DFT results

formula, space group, case, functional, remark, result, lab value
CdMoO2(PO4), P21/c, -, r2SCAN+U, -, spacing between the uppermost valence band and the next one of like spin 0.15 eV, -
VGa, Cmcm, on the lattice of TaGa, HSE12, -, calculated energy band gap 0.0 eV, "unstrained VGa (phase not stated): band gap = 0 eV (a metal, no gap)"
Ba2CsH11Mn2, I4/mmm, -, r²SCAN, -, modulus of the barium nuclear quadrupole coupling e²Qq/h 10.1 MHz; highest nuclear quadrupole resonance frequency of barium 5.04 MHz; main component V_zz of the EFG tensor at Mn 2.90 ×10²¹ V/m²; EFG asymmetry parameter η at the Mn site 0.00; modulus of the manganese nuclear quadrupole coupling e²Qq/h 23.1 MHz; highest nuclear quadrupole resonance frequency of manganese 6.94 MHz, -
AgP12Rh4, Im-3, -, "Meep, on r2SCAN+rVV10", -, polarization contrast ratio of the wire grid at a wavelength of 365 nm 52.9 dB; transmittance of the wire-grid polarizer at 365 nm 54 %, -
AgBr4KNa2, Cmcm, -, r2SCAN+rVV10 shifted to the HSE06 gap, -, photon energy hν at the 1 per micron onset of direct absorption 4.20 eV; calculated energy difference ΔE (absorption onset minus band gap) 0.05 eV; photon energy hν at the 10 per micron onset of direct absorption 5.02 eV; direct contribution to the absorption coefficient at 589 nm 0.00 per μm; ideal solar cell efficiency for a 0.5 μm thick absorber with direct absorption only 0.0 %, -
3C-Ag(100) on a tetragonal MnPd(001) substrate, -, -, r2SCAN+rVV10, -, separation work 3.05 J/m²; shortest nearest-neighbour distance across the interface 2.85 Å; contact potential difference (CPD) -0.349 eV, -
Gd2O2Se, P-3m1, at 600 kelvin, r²SCAN, -, "lattice thermal conductivity along the a axis 6.8 W m⁻¹ K⁻¹; κ_L,b 6.8 W m⁻¹ K⁻¹; lattice part of the thermal conductivity along c 4.6 W m⁻¹ K⁻¹", -
Mg2Si2Y, P4/mmm, -, HSE, -, density of states N(E) averaged over approximately E_F ± 0.4 eV 0.258 states/eV per atom, -
Al2CuLiS2Se2, P-4, 2/2 superlattice, PET-OMat-S (machine-learned potential), -, compression modulus 55 GPa, -
GaIY, P-3m1, -, HSE06+SOC, -, "Seebeck coefficient S (undoped, DOS scattering, 300 K) -41 μV/K; Seebeck coefficient S (undoped, DOS scattering, 600 K) -64 μV/K; Seebeck coefficient S (undoped, DOS scattering, 900 K) -80 μV/K", -
Ba2GaZn7, P-4m2, -, r²SCAN, -, formation energy per atom -0.2 eV/atom, -
α-HgI2, P42/nmc, -, r2SCAN shifted to the HSE06 gap+SOC, -, calculated energy difference ΔE (absorption onset minus band gap) 0.11 eV; photon energy hν at the 10 per micron onset of direct absorption 2.74 eV; direct contribution to the absorption coefficient at 589 nm 2.7 per μm; ideal solar cell efficiency for a 0.5 μm thick absorber with direct absorption only 24.1 %, -
La2Cu3AgSn4, P-4m2, -, r²SCAN, -, unscreened Drude plasma frequency ħω_p 4.18 eV; smallest eigenvalue of the unscreened plasma frequency tensor 3.73 eV; lowest plasmon energy ħω_pl 12.70 eV; plasmonic quality factor −ε_1/ε_2 at 633 nm 0.05; solar absorptance α_s (opaque) 42 %; luminous transmittance of a 10 nm thick film 24 %, -
La2MgMnO8Sr2, C2/m, -, r2SCAN+U, -, atomic volume 13 Å³/atom, -
AgO6TeTi, C2/c, -, r2SCAN shifted to the HSE06 gap, -, calculated energy difference ΔE (absorption onset minus band gap) 0.14 eV; photon energy hν at the 10 per micron onset of direct absorption 2.24 eV; direct contribution to the absorption coefficient at 589 nm 2.0 per μm; ideal solar cell efficiency for a 0.5 μm thick absorber with direct absorption only 19.6 %, -
a-O60Al40, -, Sb-on-Al substitution (SbAl), HSE, this method failed its lab check; a learned potential made the glass, σ of ε(+2/+1) − E_VBM over sites 0.37 eV; σ of ε(+1/0) − E_VBM over sites 0.54 eV; σ of ε(0/-1) − E_VBM over sites 0.30 eV; σ of ε(+2/0) − E_VBM over sites 0.40 eV, -
HfO3Sr, Cmcm, "Gd-on-Sr substitution (GdSr) (4-fold site), site fraction 1/8", GGA-PBEsol, doubtful, net spin magnetisation per cell 6.655 Bohr magnetons; maximum site-projected spin moment 6.534 Bohr magnetons, -
OSn, Cmce, P = 6 GPa, rev-vdW-DF2, -, direction-averaged hole mass m_h (harmonic mean) 0.887 mₑ, -
M-fergusonite PrNbO4(22-1) on a cubic Si(111) substrate, -, -, r2SCAN+rVV10, -, shortest nearest-neighbour distance across the interface 1.70 Å, -
Ag2CaGa, R-3m, -, r²SCAN, -, resistivity–mean free path product along the worst axis 17.2 ×10⁻¹⁶ Ω m², -
AsAu2Ca2P, Cm, -, RPA@r2SCAN, -, CaAuAs–CaAuP mixing energy (P-6m2 endmembers as reference) 4.986 meV atom⁻¹, -
BaSn4Te5, Immm, -, r2SCAN+rVV10, -, ρ 6.07 g/cm³, -
Cl6Rb2Te, I4/m, -, GGA-PBEsol, -, calculated smallest valence-to-conduction band gap at the same k-point 2.757 eV, -
corundum-type Cr2O3(0001) on a trigonal SrGeTeO6(0001) substrate, -, -, r2SCAN+rVV10, -, separation work 1.12 J/m²; shortest nearest-neighbour distance across the interface 2.43 Å; potential step due to the interface dipole 3.20 eV, -